We ran r²SCAN on pyrochlore Y₂Ru₂O₇ and found that its constant-volume heat capacity at 50 K is 25 J/(mol K), its constant-volume heat capacity at 100 K is 80 J/(mol K), its constant-volume heat capacity at 200 K is 166 J/(mol K), its constant-volume heat capacity at 298 K is 211 J/(mol K), its constant-volume heat capacity at 600 K is 255 J/(mol K) and its constant-volume heat capacity at 1000 K is 267 J/(mol K).

We ran r²SCAN+U on AgCoIrF₆ (P3̄1c, trigonal) and found that its constant-volume heat capacity at 50 K is 51.3 J/(mol K), its constant-volume heat capacity at 100 K is 101.7 J/(mol K), its constant-volume heat capacity at 200 K is 163.8 J/(mol K), its constant-volume heat capacity at 298 K is 190.8 J/(mol K), its constant-volume heat capacity at 600 K is 215.1 J/(mol K) and its constant-volume heat capacity at 1000 K is 220.5 J/(mol K).

When SrY₂O₄ (Cmcm, orthorhombic) is calculated with r²SCAN, the constant-volume heat capacity at 50 K is 23.1 J/(mol K), the constant-volume heat capacity at 100 K is 65.1 J/(mol K), the constant-volume heat capacity at 200 K is 121.8 J/(mol K), the constant-volume heat capacity at 298 K is 146.3 J/(mol K), the constant-volume heat capacity at 600 K is 166.6 J/(mol K) and the constant-volume heat capacity at 1000 K is 171.5 J/(mol K).

When HfZrRh2Sb2 (R3m) is calculated with r²SCAN, the constant-volume heat capacity at 50 K is 40.2 J/(mol K), the constant-volume heat capacity at 100 K is 97.8 J/(mol K), the constant-volume heat capacity at 200 K is 133.2 J/(mol K), the constant-volume heat capacity at 298 K is 142.2 J/(mol K), the constant-volume heat capacity at 600 K is 147.6 J/(mol K) and the constant-volume heat capacity at 1000 K is 148.8 J/(mol K).

When phi-Mn₃Al₁₀ is calculated with r²SCAN, the constant-volume heat capacity at 50 K is 30 J/(mol K), the constant-volume heat capacity at 100 K is 133 J/(mol K), the constant-volume heat capacity at 200 K is 248 J/(mol K), the constant-volume heat capacity at 298 K is 286 J/(mol K), the constant-volume heat capacity at 600 K is 313 J/(mol K) and the constant-volume heat capacity at 1000 K is 321 J/(mol K).

When rock-salt ScSb (Fm-3m) is calculated with r²SCAN+rVV10, the constant-volume heat capacity at 50 K is 15.6 J/(mol K), the constant-volume heat capacity at 100 K is 33.4 J/(mol K), the constant-volume heat capacity at 200 K is 44.6 J/(mol K), the constant-volume heat capacity at 298 K is 47.4 J/(mol K), the constant-volume heat capacity at 600 K is 49.2 J/(mol K) and the constant-volume heat capacity at 1000 K is 49.6 J/(mol K).

We ran r²SCAN on BeSiAsP (I2₁2₁2₁, orthorhombic) and found that its constant-volume heat capacity at 50 K is 10.4 J/(mol K), its constant-volume heat capacity at 100 K is 30.8 J/(mol K), its constant-volume heat capacity at 200 K is 61.6 J/(mol K), its constant-volume heat capacity at 298 K is 78.0 J/(mol K), its constant-volume heat capacity at 600 K is 93.2 J/(mol K) and its constant-volume heat capacity at 1000 K is 97.2 J/(mol K).

When Ca₃P₂ (Ia3̄, cubic) is calculated with r²SCAN+rVV10, the constant-volume heat capacity at 50 K is 25.0 J/(mol K), the constant-volume heat capacity at 100 K is 68.5 J/(mol K), the constant-volume heat capacity at 200 K is 104.5 J/(mol K), the constant-volume heat capacity at 298 K is 115.0 J/(mol K), the constant-volume heat capacity at 600 K is 122.0 J/(mol K) and the constant-volume heat capacity at 1000 K is 124.0 J/(mol K). Experimentally, Ca3P2 (phase not stated) has a heat capacity of 27.8 cal/(mol K) (298.15 K).

When β-K2SO4-type Ba₂SiO₄ is calculated with r²SCAN, the constant-volume heat capacity at 50 K is 39.2 J/(mol K), the constant-volume heat capacity at 100 K is 77.0 J/(mol K), the constant-volume heat capacity at 200 K is 113.4 J/(mol K), the constant-volume heat capacity at 298 K is 133.7 J/(mol K), the constant-volume heat capacity at 600 K is 159.6 J/(mol K) and the constant-volume heat capacity at 1000 K is 168.7 J/(mol K). In the lab, Ba2SiO4 (Pnma) shows a heat capacity of 134.9 J/(mol K) (298 K).

We ran r²SCAN+rVV10 on PH4Br (P4/nmm) and found that its constant-volume heat capacity at 50 K is 27.6 J/(mol K), its constant-volume heat capacity at 100 K is 45.0 J/(mol K), its constant-volume heat capacity at 200 K is 62.4 J/(mol K), its constant-volume heat capacity at 298 K is 75.6 J/(mol K), its constant-volume heat capacity at 600 K is 102.6 J/(mol K) and its constant-volume heat capacity at 1000 K is 122.4 J/(mol K).

We ran r²SCAN+U on Ca₃Mo₂Si₃O₁₂ (Ia3̄d, cubic) and found that its constant-volume heat capacity at 50 K is 30 J/(mol K), its constant-volume heat capacity at 100 K is 120 J/(mol K), its constant-volume heat capacity at 200 K is 264 J/(mol K), its constant-volume heat capacity at 298 K is 346 J/(mol K), its constant-volume heat capacity at 600 K is 446 J/(mol K) and its constant-volume heat capacity at 1000 K is 478 J/(mol K).

We ran r²SCAN+U on FrNbV₂O₈ (P3̄m1, trigonal) and found that its constant-volume heat capacity at 50 K is 61 J/(mol K), its constant-volume heat capacity at 100 K is 118 J/(mol K), its constant-volume heat capacity at 200 K is 190 J/(mol K), its constant-volume heat capacity at 298 K is 227 J/(mol K), its constant-volume heat capacity at 600 K is 272 J/(mol K) and its constant-volume heat capacity at 1000 K is 289 J/(mol K).

We ran r²SCAN on TlV₅S₈ (Cm, monoclinic) and found that its constant-volume heat capacity at 50 K is 63 J/(mol K), its constant-volume heat capacity at 100 K is 162 J/(mol K), its constant-volume heat capacity at 200 K is 274 J/(mol K), its constant-volume heat capacity at 298 K is 311 J/(mol K), its constant-volume heat capacity at 600 K is 339 J/(mol K) and its constant-volume heat capacity at 1000 K is 346 J/(mol K).

When Sc2TeO6 (P321) is calculated with r²SCAN, the constant-volume heat capacity at 50 K is 15.3 J/(mol K), the constant-volume heat capacity at 100 K is 54.9 J/(mol K), the constant-volume heat capacity at 200 K is 124.2 J/(mol K), the constant-volume heat capacity at 298 K is 163.8 J/(mol K), the constant-volume heat capacity at 600 K is 205.2 J/(mol K) and the constant-volume heat capacity at 1000 K is 216.9 J/(mol K).

When RbCr₅S₈ (C2/m, monoclinic) is calculated with r²SCAN, the constant-volume heat capacity at 50 K is 53 J/(mol K), the constant-volume heat capacity at 100 K is 153 J/(mol K), the constant-volume heat capacity at 200 K is 270 J/(mol K), the constant-volume heat capacity at 298 K is 309 J/(mol K), the constant-volume heat capacity at 600 K is 339 J/(mol K) and the constant-volume heat capacity at 1000 K is 346 J/(mol K).

We ran r²SCAN on ZnGa2S4 (P-42m) and found that its constant-volume heat capacity at 50 K is 37.1 J/(mol K), its constant-volume heat capacity at 100 K is 84.0 J/(mol K), its constant-volume heat capacity at 200 K is 136.5 J/(mol K), its constant-volume heat capacity at 298 K is 155.4 J/(mol K), its constant-volume heat capacity at 600 K is 169.4 J/(mol K) and its constant-volume heat capacity at 1000 K is 172.9 J/(mol K). In the lab, ZnGa2S4 (phase not stated) shows a heat capacity of 164.6 J/(mol K) (300 K, smoothed values).

We ran r²SCAN+U on SrMnIrO₆ (P312, trigonal) and found that its constant-volume heat capacity at 50 K is 27.9 J/(mol K), its constant-volume heat capacity at 100 K is 67.5 J/(mol K), its constant-volume heat capacity at 200 K is 129.6 J/(mol K), its constant-volume heat capacity at 298 K is 167.4 J/(mol K), its constant-volume heat capacity at 600 K is 206.1 J/(mol K) and its constant-volume heat capacity at 1000 K is 217.8 J/(mol K).

We ran r²SCAN on CrGe (P213) and found that its constant-volume heat capacity at 50 K is 12.2 J/(mol K), its constant-volume heat capacity at 100 K is 30.4 J/(mol K), its constant-volume heat capacity at 200 K is 43.2 J/(mol K), its constant-volume heat capacity at 298 K is 46.8 J/(mol K), its constant-volume heat capacity at 600 K is 49.0 J/(mol K) and its constant-volume heat capacity at 1000 K is 49.6 J/(mol K).

When TbNi2Ge2 (I4/mmm) is calculated with r²SCAN, the constant-volume heat capacity at 50 K is 39.5 J/(mol K), the constant-volume heat capacity at 100 K is 80.5 J/(mol K), the constant-volume heat capacity at 200 K is 109.5 J/(mol K), the constant-volume heat capacity at 298 K is 117.5 J/(mol K), the constant-volume heat capacity at 600 K is 123.0 J/(mol K) and the constant-volume heat capacity at 1000 K is 124.0 J/(mol K).

When K2Cd(CO3)2 (R-3m) is calculated with r²SCAN, the constant-volume heat capacity at 50 K is 52 J/(mol K), the constant-volume heat capacity at 100 K is 114 J/(mol K), the constant-volume heat capacity at 200 K is 163 J/(mol K), the constant-volume heat capacity at 298 K is 188 J/(mol K), the constant-volume heat capacity at 600 K is 234 J/(mol K) and the constant-volume heat capacity at 1000 K is 256 J/(mol K).

When CaZn7O8 (P3m1) is calculated with r²SCAN, the constant-volume heat capacity at 50 K is 64 J/(mol K), the constant-volume heat capacity at 100 K is 146 J/(mol K), the constant-volume heat capacity at 200 K is 261 J/(mol K), the constant-volume heat capacity at 298 K is 322 J/(mol K), the constant-volume heat capacity at 600 K is 376 J/(mol K) and the constant-volume heat capacity at 1000 K is 390 J/(mol K).

When BaGaTeO₆ (P3̄1c, trigonal) is calculated with r²SCAN, the constant-volume heat capacity at 50 K is 39.6 J/(mol K), the constant-volume heat capacity at 100 K is 85.5 J/(mol K), the constant-volume heat capacity at 200 K is 144.0 J/(mol K), the constant-volume heat capacity at 298 K is 176.4 J/(mol K), the constant-volume heat capacity at 600 K is 209.7 J/(mol K) and the constant-volume heat capacity at 1000 K is 218.7 J/(mol K).

When Cu₆ZrWS₈ (F4̄3m, cubic) is calculated with r²SCAN, the constant-volume heat capacity at 50 K is 104 J/(mol K), the constant-volume heat capacity at 100 K is 219 J/(mol K), the constant-volume heat capacity at 200 K is 325 J/(mol K), the constant-volume heat capacity at 298 K is 362 J/(mol K), the constant-volume heat capacity at 600 K is 389 J/(mol K) and the constant-volume heat capacity at 1000 K is 395 J/(mol K).

When Sm₃Si₆N₁₁ (P4bm, tetragonal) is calculated with r²SCAN, the constant-volume heat capacity at 50 K is 38 J/(mol K), the constant-volume heat capacity at 100 K is 106 J/(mol K), the constant-volume heat capacity at 200 K is 224 J/(mol K), the constant-volume heat capacity at 298 K is 308 J/(mol K), the constant-volume heat capacity at 600 K is 428 J/(mol K) and the constant-volume heat capacity at 1000 K is 470 J/(mol K).